Calculated properties

| crystal | space group | case | theory | remark | ΔH_f (E_F = E_VBM + E_g/2) [eV] |
|---|---|---|---|---|---|
| monoclinic Ge3 Na2 P3 | C2/m | point defect Se(P), site 4i at 0.25 0 0.8, in the growth that favours it most | r2SCAN with HSE06 band edges | further charges may be stable | 1.13 |